First-principles data

r²SCAN+rVV10 predicts that MoMnSb2 (Pmc21) has a maximum magnetic moment on an individual atom of 3.64 μB, a μ0M of 0.45 T, a magnitude of the spin polarization at the Fermi level of 17 % and an energy advantage of parallel spin alignment over the best alternative arrangement of 44 meV per magnetic atom.
r²SCAN+rVV10 predicts that ScPSe2S2 (P-1) has a compression modulus of 24 GPa.
MS-B86bl predicts that TlAsF6 (thallium hexafluoroarsenate) (R-3) has a mean atomic volume of 18.5 Å^3/atom.
r²SCAN+rVV10 shifted to the HSE06 gap predicts that Cd2AuGaTe4 (I-42m) has an ordinary index no at 589 nm (E ⊥ c) of 3.70 and an index of refraction along c at a wavelength of 589 nm of 3.54.
r2SCAN meta-GGA predicts that Zr2Co (I4/mcm) has a theoretical density of 7.18 g/cc, an atomisation energy per atom of 5.54 eV per atom and a total density of states (TDOS) at EF of 0.845 per eV per atom.
r2SCAN meta-GGA gives B(i) in ThMg15 (P-6m2) a single-atom boron binding energy in the host of -0.81 eV, a partial atomic volume of a single added B atom of 11.0 Å³ and a change in the cell's net magnetic moment due to a single boron interstitial of 0.00 μB.
r²SCAN+rVV10 predicts that BaCuSnSb (Cmcm) has a Ba 5d projected DOS at the Fermi level (states/eV per Ba atom) of 0.29, a Cu 3d projected DOS at the Fermi level (states/eV per Cu atom) of 0.12, a Sn 5s projected DOS at the Fermi level (states/eV per Sn atom) of 0.074, a Sn 5p projected DOS at the Fermi level (states/eV per Sn atom) of 0.46, a Sb 5s projected DOS at the Fermi level (states/eV per Sb atom) of 0.044 and a Sb 5p projected DOS at the Fermi level (states/eV per Sb atom) of 0.39.
r2SCAN meta-GGA gives Zr2IrPdCu2Al2 (P-4m2) an average Bader charge of Zr of 1.63 e, an average Bader charge of Ir of -2.71 e, an average Bader charge of Pd of -1.84 e, an average Bader charge of Cu of -0.66 e and an average Bader charge of Al of 1.31 e.
BLYP gives LaOs4Sb12 (Im-3) a mean atomic volume of 26.2 Å^3/atom.
r2SCAN meta-GGA predicts that FeIr2 (I4/mmm) has a CIELAB lightness L* of 87, a CIELAB a* (+ red, − green) of 0.00, a CIELAB yellow-blue coordinate b* of 1 and a CIELAB chroma C* of 1.
r²SCAN+rVV10 gives BaRhSb (P21/c) a mean interband ε″ (800–2500 nm) of 25.
HLE16 gives Ca2LaNbO6 (I4/m) an ε∞ (isotropic average) of 4.586, a static refractive index n(0) averaged over directions of 2.142 and a birefringence (ne − no) of 0.066.
rMS-RPBEl predicts that InGa3PNAs2 (Pmm2) (m/n superlattice, m = 1, n = 1) (remark: doubtful: it includes the strain energy of another functional's geometry) has a formation energy of -0.09 eV per atom.
r²SCAN+rVV10 predicts that C7H4BrNO3 (P21/c) has an energy above the convex hull of 519 meV/atom, an atomisation energy per atom of 4.98 eV per atom and a theoretical density of 2.12 g/cc.
r²SCAN+rVV10 predicts that the Pb (111)–PtSe2 monolayer interface has an unrelaxed W_sep of 0.507 J/m2, an out-of-plane spacing between the 2D layer and the electrode of 3.06 Å and a contact work function of 3.91 eV.
HSE06 hybrid DFT gives Cd4SeS3 (P-43m) a calculated direct band gap of 1.90 eV, a calculated Eg (with SOC) of 1.84 eV, a theoretical density of 4.93 g/cc and an energy above the lowest-energy combination of other phases of 7 meV/atom.
r²SCAN+rVV10 predicts that Ni (111)/ZrO2 (100) (polar orthorhombic hafnia type) (remark: this method failed a lab check: a work of adhesion's change between two substrates) has a work of separation of 1.47 J/m2, a min(W_sep, 2γ_metal) of 1.47 J/m2 and a wetting angle of 114 deg. Measurements on Ni on ZrO2 find a work of adhesion of 0.9 J/m² (liquid metal).
r2SCAN meta-GGA predicts that La2IrGe2 (C2/m) has a single-crystal elastic constant C46 of 9.9 GPa.
DFT (PBEsol) gives neutral As(Ga) (site 1 of 5) in Ga5Al3As8 (P1) (relative to the pure elements, supercell of 32 atoms) a formation energy E_f of 1.81 eV.
DFT (PBEsol) gives B(C) (site 1 of 2) in Mo2C (dimolybdenum carbide) (P-31m) (site fraction 1/9) an average DOS within approximately ±0.4 eV of the Fermi level of 0.619 states/eV per atom.
r2SCAN meta-GGA gives LaCoPdSi2 (I-4m2) a largest on-site spin moment (sphere-integrated) of 1.53 μB.
r2SCAN meta-GGA gives open-framework silicon (Si24) (temperature: 300 K) a lattice contribution to the thermal conductivity parallel to a of 96 W m⁻¹ K⁻¹, a b-direction phonon thermal conductivity kph of 53 W m⁻¹ K⁻¹ and a lattice thermal conductivity along the c axis of 62 W m⁻¹ K⁻¹. In experiments on Si (diamond, Fd-3m), the thermal conductivity is 1.48 W/(cm K) (300 K). In experiments on Si (fcc, Fd-3m), the thermal conductivity is 148 W/(m K) (298 K).
r2SCAN meta-GGA gives Y2InSi2 (Pbam) a CIELAB lightness L* of 78, a CIELAB a* (+ red, − green) of 0.00, a CIELAB yellow-blue coordinate b* of 2 and a CIELAB chroma C* of 3.
r2SCAN meta-GGA predicts that CsAgAc2F8 (P2/m) has an energy above the convex hull of 89 meV/atom, an atomisation energy per atom of 5.12 eV per atom, a theoretical density of 5.97 g/cc and a formation enthalpy with spin-orbit coupling of -3.643 eV per atom.
r2SCAN meta-GGA predicts that Ti2Cr3Fe (R-3m) has a mean atomic volume of 13.4 Å^3/atom.
r²SCAN + spin-orbit coupling gives p-type carriers in In2SiF6 (Fmmm) a (S²σ/τ)_max at room temperature of 7.1 ×10¹⁰ W/(m K² s), a (S²σ/τ)_max at T = 600 K of 17 ×10¹⁰ W/(m K² s) and a (S²σ/τ)_max at T = 900 K of 28 ×10¹⁰ W/(m K² s).
r²SCAN+U gives Ba7Cu4Ir4SbO24 (P1) a theoretical density of 7.71 g/cc and an energy above the lowest-energy combination of other phases of 72 meV/atom.
r²SCAN+U gives Sr2NiPoO6 (C2/m) a magnitude of CQ(Ni) of 0.623 MHz, a position of the highest-frequency peak in the nickel NQR spectrum of 0.328 MHz, a principal EFG component Vzz at the Po site of 1.84 ×10²¹ V/m² and an EFG asymmetry (Po) of 0.41.
r²SCAN + spin-orbit coupling gives p-type carriers in CuAlSiSe4 (I-4) a (S²σ/τ)_max at room temperature of 40 ×10¹⁰ W/(m K² s), a (S²σ/τ)_max at T = 600 K of 44 ×10¹⁰ W/(m K² s) and a (S²σ/τ)_max at T = 900 K of 42 ×10¹⁰ W/(m K² s).
r2SCAN meta-GGA predicts that BaLaON (Pca21) (temperature: 300 K) has a lattice contribution to the thermal conductivity parallel to a of 4.8 W m⁻¹ K⁻¹, a b-direction phonon thermal conductivity kph of 3.5 W m⁻¹ K⁻¹ and a lattice thermal conductivity along the c axis of 8.6 W m⁻¹ K⁻¹.
r2SCAN meta-GGA predicts that fergusonite lutetium tantalate (C2/c) has a dNN(Ta–O) of 1.86 Å and a dNN(Lu–O) of 2.25 Å.
r²SCAN+rVV10 predicts that the (10-11) face of KPrS2 (R-3m) (terminated by a half layer of K over S) (remark: 4f levels left out) has an energy of occupied surface states above the valence band maximum of 0.24 eV and a mean of the two principal surface stresses (tension positive) of 0.2 N/m.